Crystal  Symmetry  System  Theory  Remark  Result
C18H13NO2  P-1, No. 2  -  r²SCAN+rVV10  -  mean Bader effective charge Q_B of C 0.15 e; mean Bader effective charge Q_B of H 0.07 e; mean Bader effective charge Q_B of O -1.18 e; mean Bader effective charge Q_B of N -1.31 e
HfSbZr  I4/mmm, No. 139  -  DFT-r2SCAN  -  product of resistivity and electron mean free path along the least favourable axis 25.4 ×10⁻¹⁶ Ω m²
BaCu2O4Sr  Amm2, No. 38  300 K  DFT-r2SCAN  -  median free path ℓ of the phonons that carry heat 17 nm; median v_g (heat carriers) 2.6 km/s; median relaxation time of heat-carrying phonons 6.7 ps
CuNd3S7Sn  P6_3, No. 173  (0001) surface plane, top layer half a layer of S, then Cu, from the bulk band edges  DFT-r2SCAN  4f levels left out  E_vac − E_CBM 3.23 eV
AsS3Sc  Pnma, No. 62  native sulfur interstitial, growth conditions most conducive to defect formation  r²SCAN+rVV10 with HSE06 band edges  further charges may be stable  E_form (E_F at midgap) 1.17 eV
LaOsSi3  I4mm, No. 107  -  PBEsol with spin–orbit coupling  -  Eliashberg coupling constant λ 0.45; percentage of the electron-phonon coupling constant λ from the three lowest branches 22 %; T_c 0.89 K; anisotropic T_c 1.1 K; McMillan T_c 1.0 K; superconducting transition temperature from the Allen–Dynes formula 1.1 K
MgO6Ti2Zn  R3, No. 146  -  DFT-r2SCAN  -  Froehlich coupling parameter of the electron polaron 4.42; conduction-band polaron binding energy 380 meV; effective longitudinal optical phonon frequency 81 meV
Ge4S2SeTe  Cm  -  DFT-r2SCAN  doubtful: it relaxed to a cell whose proportions differ from the given one's by over 8%  lowest optical phonon frequency at Γ (imaginary shown as negative) 53.36 cm⁻¹; mean electronic dielectric constant ε_∞ 16.24; static refractive index n(0) averaged over directions 4.030
NbReSe4  -  two-dimensional structure  DFT (LDA)  -  E_vac − E_CBM 4.26 eV
Ca3N2OZn  P4/mmm, No. 123  -  DFT-r2SCAN  -  main component V_zz of the EFG tensor at Zn -20.9 ×10²¹ V/m²; EFG asymmetry parameter η at the Zn site 0.00; magnitude of e²qQ/h at the Zn site 61.7 MHz; highest ν_NQR(Zn) 18.5 MHz; main component V_zz of the EFG tensor at O -2.16 ×10²¹ V/m²; EFG asymmetry parameter η at the O site 0.00
AsCo2PdTe  P2_1/m, No. 11  -  SG4  -  cell volume per atom 15.9 Å³/atom
BaPtS2  Cmcm, No. 63  -  r²SCAN+rVV10  -  E_f -1.41 eV/atom
NbO5V  Pnma, No. 62  -  DFT-HSE06  -  theoretical bandgap energy 3.89 eV
Mo5Nb4Ti  P4/mmm, No. 123  (110) surface plane, slab thickness = 9.0 Å  DFT-HSE06  -  theoretical bandgap energy 0.00 eV
MnPd2Ag  I4/mmm  -  DFT-r2SCAN  -  maximum local magnetic moment 4.27 μ_B; magnetization 0.00 T; magnitude of the spin polarisation of the Fermi-level density of states 0.00 %; energy advantage of parallel spin alignment over the best alternative arrangement -34 meV per magnetic atom
Al34BGdN36  P3m1, No. 156  -  DFT-HSE06  -  theoretical bandgap energy 4.49 eV